Calculated properties

Calculations on monoclinic YAl7N8 (Cm, No. 8) with r²SCAN yield an upper bound on the polarization switching barrier of 284 meV per atom, an upper bound on the polar well depth of 164 meV per atom, an ideal polarisation reversal field (upper limit) of 163 MV/cm and a total-energy difference E(nonpolar reference) − E(polar) of 233 meV per atom. Calculations on orthorhombic monocalcium gallate (Pna21, No. 33) with r²SCAN yield an upper bound on the polarization switching barrier of 64.6 meV per atom, an upper bound on the polar well depth of 58.8 meV per atom, an ideal polarisation reversal field (upper limit) of 238 MV/cm and a total-energy difference E(nonpolar reference) − E(polar) of 58.8 meV per atom. Calculations on orthorhombic Ba4In6O13 (Iba2, No. 45) with r²SCAN yield an upper bound on the polarization switching barrier of 36.5 meV per atom, an upper bound on the polar well depth of -23.9 meV per atom, an ideal polarisation reversal field (upper limit) of 64.2 MV/cm and a total-energy difference E(nonpolar reference) − E(polar) of 17.1 meV per atom. With r²SCAN, we obtain for GaTaO4 (Pnc2) an upper bound on the polarization switching barrier of 68.5 meV per atom, an upper bound on the polar well depth of 68.5 meV per atom and a total-energy difference E(nonpolar reference) − E(polar) of 68.5 meV per atom.